Simulation summary

| Formula | Space group | System | Theory | Remark | Volume [A^3/atom] |
|---|---|---|---|---|---|
| LiTl2FeF6 | Fm-3m, #225 | - | r2SCAN | - | 14.0 |
| Li3Pd4Cu2 | P-3m1 | - | r2SCAN | - | 13.2 |
| SrPt4ZnSb | R-3, #148 | - | r2SCAN | - | 18.6 |
| CuAu3Ga2Al2Te8 | P-4, #81 | - | r²SCAN+rVV10 | - | 28.9 |
| Mn8Ga | I4/mmm, #139 | - | GAM | doubtful: a missing or small moment may come from starting with too little spin, or none | 11.0 |
| HfTiN2 | P4/mmm, #123 | - | r2SCAN | - | 10.7 |
| Cd3HgTe4 | R3m | - | PET-OMat-S (machine-learned potential) | - | 36.5 |
| Al4Ge | R-3m, #166 | - | r2SCAN | - | 16.4 |
| Mn2Co3Al | Cmmm | - | r2SCAN | - | 11.4 |
| SbScSeSTe | Cm, #8 | - | SevenNet-l3i5+D3(BJ) (machine-learned potential) | - | 25.9 |
| C16H15 | P-1 | at 0.5 GPa | SevenNet-l3i5+D3(BJ) (machine-learned potential) | - | 8.2 |
| Y2Cr4Al3C3 | C2/c, #15 | - | r2SCAN | - | 13.8 |
| CuB0.25In0.75Se2 | I-42d, #122 | random mixed crystal | r2SCAN | - | 22.4 |
| MnWCr4 | Pmma | - | PBEsol | - | 12.2 |
| MnFe3In4O12 | C2/c, #15 | - | r²SCAN+U+rVV10 | - | 11.7 |
| LaScCu2O2Te2 | P4mm | - | PBEsol | - | 18.1 |